First-principles data

Crystal & Space group & Functional & Result \\
\hline
Li2TaNbSe6 & P4/m & SevenNet-l3i5 (machine-learned potential) & volume of the unit cell 239.5 Å³; number of formula units Z 1; volume per atom 23.95 Å³ \\
trigonal Lu2Hf2N & P-3m1 & r2SCAN meta-GGA & volume of the unit cell 101.1 Å³; number of atoms in the cell 5; volume per atom 20.22 Å³ \\
monoclinic Li5NiSi2O8 & C2 & r2SCAN+U & volume of the unit cell (Z = 2) 329.3 Å³; volume per atom 10.29 Å³ \\
Cd2NiO4 & Fd-3m & r2SCAN meta-GGA & volume of the unit cell 708.4 Å³; number of formula units Z 8; volume per atom 12.65 Å³ \\
rhombohedral AuInSn & R-3m & PET-OMAD-S (machine-learned potential) & volume of the unit cell (hexagonal axes) 432.2 Å³; number of formula units Z 6; volume per atom 24.01 Å³ \\
trigonal Zr2Ta2TiSe10 & P3m1 & vdW-DF-cx & volume of the unit cell (15 atoms) 343.4 Å³ \\
triclinic CuBe3AlTe5 & P1 & r2SCAN+rVV10 & volume of the unit cell 242.7 Å³; number of atoms in the cell 10 \\
WAlO4 & P21/c & r2SCAN meta-GGA & volume of the unit cell 121.7 Å³; number of atoms in the cell 12; volume per atom 10.14 Å³ \\
Cs4Sn4BrCl11 & Pm & GGA-PBEsol & volume of the unit cell 628.0 Å³; number of atoms in the cell 20; volume per atom 31.40 Å³ \\
rhombohedral Ag6IF12 & R-3 & r2SCAN meta-GGA & volume of the unit cell (hexagonal axes, Z = 3) 913.1 Å³ \\
trigonal Zn4SSe2Te & P3m1 & Stillinger-Weber (force field) & volume of the unit cell (8 atoms) 189.3 Å³ \\
tetragonal NbPd6Te & P4/mmm & r2SCAN meta-GGA & volume of the unit cell 129.4 Å³; number of formula units Z 1; volume per atom 16.18 Å³ \\